Computed values

| formula | space group | theory | remark | result |
|---|---|---|---|---|
| LaNbSi | I4/mmm | r²SCAN | - | energy above hull 67 meV/atom; cohesive energy 5.58 eV/atom; states at Fermi level 0.60 per eV per atom; unenhanced Sommerfeld coefficient 4.23 mJ/(mol K²); density 6.19 g/cm³ |
| Se-Ge-In glass (25 at.% Ge and 13 at.% In, balance Se) | - | r2SCAN+rVV10 | a learned potential made the glass | vibrational entropy at 300 K 4.87 k_B per atom; zero-point energy 26.5 meV/atom |
| ScNi4Pt | F-43m | r²SCAN | - | energy above hull 18 meV/atom; cohesive energy 5.16 eV/atom; states at Fermi level 0.96 per eV per atom; unenhanced Sommerfeld coefficient 13.56 mJ/(mol K²); density 10.43 g/cm³; formation energy with spin-orbit coupling -0.432 eV/atom |
| NiRuSi | Pnma | r²SCAN | - | energy above hull 81 meV/atom; cohesive energy 5.65 eV/atom; states at Fermi level 0.68 per eV per atom; unenhanced Sommerfeld coefficient 4.80 mJ/(mol K²); density 8.75 g/cm³ |
| BaMnS2 | Cmcm | r2SCAN+rVV10 | - | vibrational entropy (50 K) 18.4 J/(mol K); vibrational entropy (100 K) 51.6 J/(mol K); vibrational entropy (200 K) 104.0 J/(mol K); vibrational entropy (298 K) 140.0 J/(mol K); vibrational entropy (600 K) 207.2 J/(mol K); vibrational entropy (1000 K) 257.6 J/(mol K) |
| Ho6Zn23 | Fm-3m | r²SCAN | - | vibrational entropy (50 K) 128 J/(mol K); vibrational entropy (100 K) 415 J/(mol K); vibrational entropy (200 K) 838 J/(mol K); vibrational entropy (298 K) 1111 J/(mol K); vibrational entropy (600 K) 1607 J/(mol K); vibrational entropy (1000 K) 1975 J/(mol K) |
| BaIr2BAs | I4mm | r²SCAN | - | energy above hull 9 meV/atom; cohesive energy 5.75 eV/atom; states at Fermi level 0.27 per eV per atom; unenhanced Sommerfeld coefficient 3.15 mJ/(mol K²); density 10.39 g/cm³; formation energy with spin-orbit coupling -0.659 eV/atom |
| ScMn2C2 | Fddd | r²SCAN | - | energy above hull 84 meV/atom; cohesive energy 5.39 eV/atom; states at Fermi level 0.51 per eV per atom; unenhanced Sommerfeld coefficient 6.00 mJ/(mol K²); density 5.52 g/cm³ |